Simulation summary

[SevenNet-l3i5 (machine-learned potential)] B2 CuSc (Pm-3m, cubic): volume of the unit cell = 34.51 Å³, number of formula units Z = 1, volume per atom = 17.25 Å³
[TPSS] tetragonal ordered Hf0.5Ti0.5Ag (P4mm, tetragonal): volume of the unit cell (4 atoms) = 71.81 Å³, volume per atom = 17.95 Å³
[SevenNet-l3i5+D3(BJ) (machine-learned potential)] monoclinic ScLuCF2 (C2/m, monoclinic): volume of the unit cell (20 atoms) = 272.2 Å³
[PET-MAD-S 1.6 (machine-learned potential)] hexagonal Hf3Zr3GeSi2 (P-62m, hexagonal): volume of the unit cell (Z = 1) = 176.1 Å³
[DFT-LDA] cubic InMg7 (Fm-3m, cubic): volume of the unit cell (32 atoms) = 691.0 Å³, volume per atom = 21.59 Å³
[DFT-LDA] rhombohedral ZnLi4Si2 (R-3m, rhombohedral): volume of the unit cell (hexagonal axes) = 627.9 Å³, number of atoms in the cell = 42
[rVV10] monoclinic Ta2FeS6 (C2/m, monoclinic): volume of the unit cell = 353.0 Å³, number of formula units Z = 2
[rVV10] ScOs2 (P63/mmc): volume of the unit cell (Z = 4) = 206.0 Å³
[HSEsol] orthorhombic CaCs2Te2 (Ibam, orthorhombic): volume of the unit cell = 972.0 Å³, number of formula units Z = 4
[r²SCAN] orthorhombic Al2CuCa2 (Immm, orthorhombic): volume of the unit cell = 229.9 Å³, number of atoms in the cell = 10, volume per atom = 22.99 Å³
[SevenNet-0 (machine-learned potential)] tetragonal NiCoZr4 (I422, tetragonal): volume of the unit cell = 223.0 Å³, number of formula units Z = 2
[GGA-PBEsol] orthorhombic GaZn2NO2 (Cmc2_1, orthorhombic): volume of the unit cell (Z = 4) = 280.2 Å³
[GGA-PBEsol] monoclinic FeCa2N2 (C2/m, monoclinic) (remark: not the ground state): volume of the unit cell (20 atoms) = 294.8 Å³, volume per atom = 14.74 Å³
[HSEsol] SrOs2O6 (P-31m): volume of the unit cell = 123.0 Å³, number of atoms in the cell = 9, volume per atom = 13.67 Å³
[MACE-MPA-0 (machine-learned potential)] PbCdS2 (P4/mmm): volume of the unit cell = 96.23 Å³, number of atoms in the cell = 4
[PBE+D3(BJ)] hexagonal MoWSe2Te2 (P-6m2, hexagonal): volume of the unit cell (6 atoms) = 131.5 Å³, volume per atom = 21.91 Å³
[rMS-RPBEl] tetragonal ZnPt2Mo (P4/mmm, tetragonal): volume of the unit cell = 58.23 Å³, number of formula units Z = 1, volume per atom = 14.56 Å³
[r²SCAN] tetragonal TlBO2 (P4_1, tetragonal): volume of the unit cell (Z = 8) = 516.8 Å³, volume per atom = 16.15 Å³
[r²SCAN] triclinic Ba8Mo8O33 (P1, triclinic): volume of the unit cell (49 atoms) = 810.0 Å³
[r2SCAN+rVV10] monoclinic NbAgBaS4 (P2_1/m, monoclinic): volume of the unit cell = 357.7 Å³, number of formula units Z = 2
[r²SCAN] tetragonal NbZrSr2O6 (P4/mmm, tetragonal): volume of the unit cell = 137.2 Å³, number of formula units Z = 1, volume per atom = 13.72 Å³
[r²SCAN] hexagonal Sn2Rh3Y (P6mm, hexagonal): volume of the unit cell (6 atoms) = 117.9 Å³
[SevenNet-0+D3(BJ) (machine-learned potential)] CdZrF6 (Cmme): volume of the unit cell (Z = 4) = 415.3 Å³
[PET-OMAD-S (machine-learned potential)] tetragonal Y2SiS (P4/mmm, tetragonal): volume of the unit cell = 89.07 Å³, number of atoms in the cell = 4, volume per atom = 22.27 Å³
[GGA-PBE] hexagonal InScO3 (P6_3/mmc, hexagonal): volume of the unit cell = 132.3 Å³, number of formula units Z = 2
[r2SCAN+rVV10] monoclinic ZnMgCuTe3 (C2/m, monoclinic): volume of the unit cell = 673.7 Å³, number of atoms in the cell = 24
[r²SCAN] tetragonal RhFeTi4 (P4/mmm, tetragonal): volume of the unit cell = 88.14 Å³, number of formula units Z = 1
[GGA-PBEsol] tetragonal CoHoC (P4_2/mmc, tetragonal): volume of the unit cell (6 atoms) = 86.53 Å³
[r2SCAN+rVV10] NdCuCl4 (I41/a): volume of the unit cell (Z = 4) = 552.5 Å³
[CHGNet 0.3.0 (machine-learned potential)] rhombohedral ZnPd4O8 (R-3m, rhombohedral): volume of the unit cell (hexagonal axes) = 492.9 Å³, number of formula units Z = 3, volume per atom = 12.64 Å³
[r2SCAN+D3(BJ)] rhombohedral YCl (R-3m, rhombohedral): volume of the unit cell (hexagonal axes, 12 atoms) = 335.6 Å³
[GGA-PBEsol] orthorhombic AuCs3Ge4 (Pmmn, orthorhombic): volume of the unit cell = 560.7 Å³, number of atoms in the cell = 16